Computed values

r²SCAN gives Sr2Ca3Mg2 intermetallic (Cmmm) a strontium electric field gradient (Vzz) of -0.74 ×10²¹ V/m², an EFG asymmetry parameter η at the Sr site of 0.55, a magnitude of e²qQ/h at the Sr site of 5.45 MHz, a highest pure quadrupole resonance frequency of strontium of 0.886 MHz and a magnesium electric field gradient (Vzz) of 0.03 ×10²¹ V/m².
r²SCAN predicts that Fe4RhAl5 intermetallic (Pmmm) has a rhodium electric field gradient (Vzz) of 5.25 ×10²¹ V/m² and an EFG asymmetry parameter η at the Rh site of 0.12.
r²SCAN gives PdRhTe (palladium rhodium telluride) (Pnma) a tellurium electric field gradient (Vzz) of -8.36 ×10²¹ V/m² and an EFG asymmetry parameter η at the Te site of 0.61.
r²SCAN predicts that Bi3O4At (P4/mmm) has an oxygen electric field gradient (Vzz) of 5.60 ×10²¹ V/m², an EFG asymmetry parameter η at the O site of 0.74, a magnitude of e²qQ/h at the O site of 3.47 MHz, a highest pure quadrupole resonance frequency of oxygen of 0.959 MHz, an astatine electric field gradient (Vzz) of 26.2 ×10²¹ V/m² and an EFG asymmetry parameter η at the At site of 0.00.
r²SCAN predicts that RbV2O6H (C2/c) has a rubidium electric field gradient (Vzz) of -4.85 ×10²¹ V/m², an EFG asymmetry parameter η at the Rb site of 0.80, a magnitude of e²qQ/h at the Rb site of 15.7 MHz, a highest pure quadrupole resonance frequency of rubidium of 8.62 MHz, a vanadium electric field gradient (Vzz) of -3.87 ×10²¹ V/m² and an EFG asymmetry parameter η at the V site of 0.40.
r²SCAN predicts that Mg4Cu2Ga3 (C2/m) has a copper electric field gradient (Vzz) of 1.61 ×10²¹ V/m², an EFG asymmetry parameter η at the Cu site of 0.40, a magnitude of e²qQ/h at the Cu site of 8.54 MHz and a highest pure quadrupole resonance frequency of copper of 4.38 MHz.
r²SCAN gives La3AgAl3Sn2 intermetallic (P-62m) a lanthanum electric field gradient (Vzz) of 5.03 ×10²¹ V/m², an EFG asymmetry parameter η at the La site of 0.63, a magnitude of e²qQ/h at the La site of 25.0 MHz, a highest pure quadrupole resonance frequency of lanthanum of 5.14 MHz, a silver electric field gradient (Vzz) of -4.26 ×10²¹ V/m² and an EFG asymmetry parameter η at the Ag site of 0.00.
r2SCAN+rVV10 predicts that HfVSe4 (hafnium vanadium selenide) (C2/m) has a hafnium electric field gradient (Vzz) of -10.9 ×10²¹ V/m², an EFG asymmetry parameter η at the Hf site of 0.70, a magnitude of e²qQ/h at the Hf site of 889 MHz, a highest pure quadrupole resonance frequency of hafnium of 181 MHz, a vanadium electric field gradient (Vzz) of 2.70 ×10²¹ V/m² and an EFG asymmetry parameter η at the V site of 0.90.